Crystal	Symmetry	Method	Remark	Total spin moment per formula unit [μB]
Zn16Ge16AsN31	P1	DFT-r2SCAN	-	0.00
CsPd2Sb2	C2/m	DFT-r2SCAN	-	0.00
FeCoSi	P-62m	DFT-r2SCAN	-	3.1
Y<sub>2</sub>CoRuGa<sub>2</sub>	Pmc2<sub>1</sub>, no. 26	DFT-r2SCAN	-	0.00
Ca<sub>7</sub>Mg<sub>16</sub>PtF<sub>48</sub>	Cm, no. 8	r2SCAN0	-	0.00
CuCoCl<sub>3</sub>I	P1, no. 1	DFT (LDA)	another spin order may be lower	3.97
Tl<sub>2</sub>CaO<sub>4</sub>	Cmcm, no. 63	DFT-r2SCAN	-	0.00
CaMgGa	Pnma, no. 62	DFT-r2SCAN	-	0.00
Hf<sub>9</sub>Pb<sub>4</sub>C<sub>6</sub>	R-3m, no. 166	r2SCAN+rVV10	-	0.00
B2 CoGa	-	DFT-r2SCAN	-	0.00
NaLiFe<sub>2</sub>Bi<sub>2</sub>	P4mm, no. 99	DFT-PBEsol	another spin order may be lower	4.97
BaSrZrMnO6	F-43m	mBJ	not the ground state	3.0
BaGa<sub>2</sub>O<sub>4</sub> (barium gallate)	Ima2, no. 46	r2SCAN+U	-	0.00
CaZn<sub>4</sub>O<sub>5</sub>	P3m1, no. 156	r2SCAN+rVV10	-	0.00
RbKTa2O6	P4/mmm	DFT-r2SCAN	-	0.00
Zr5FeAu2	P4mm	DFT-r2SCAN	the magnetic order is undecided	0.71
SrBiCdFeO<sub>6</sub>	R3, no. 146	r2SCAN+U	-	0.00
NaCl-type caesium iodide	-	DFT-r2SCAN	-	0.00
Ba2HgBi2	Immm	r2SCAN+rVV10	-	0.00
Na5Np3O12	P-62m	DFT-r2SCAN	the magnetic order is undecided	0.00
EuMgCdP<sub>2</sub>	P3m1, no. 156	DFT-r2SCAN	-	7.0
CoCrO<sub>4</sub> (cobaltous chromate)	Cmcm, no. 63	DFT-HSE06	other calculations of this phase find no net moment	1.00
Si2S3	R-3	optB86b-vdW	-	0.00
fct iron platinum	-	LDA (VWN)	-	3.14
CoPt	P6<sub>3</sub>/mmc, no. 194	DFT-r2SCAN	-	2.5
TbAgS<sub>2</sub>	R-3m, no. 166	DFT-HSE06	another spin order may be lower	6.0
CuPt<sub>2</sub>VO<sub>7</sub>	P-1, no. 2	r2SCAN+U	-	0.00
Zn<sub>3</sub>TeO<sub>6</sub> (trizinc tellurate)	R-3, no. 148	DFT-PBE	-	0.00
TlMnO<sub>3</sub>	P6<sub>3</sub>cm, no. 185	DFT-r2SCAN	another spin order may be lower	3.99
BiIrO3	Pc	r2SCAN+rVV10	-	0.00
Ta<sub>3</sub>AlC<sub>2</sub> MAX phase	-	rev-vdW-DF2	-	0.00
Tb2MoSi2	C2/m	DFT-r2SCAN	4f moments left out	0.00